Computed values

compound & symmetry & theory & refractive index at 589 nm including excitonic effects \\
\hline
MgCd2WN4 & I-42m & HSE06+BSE & 2.684 \\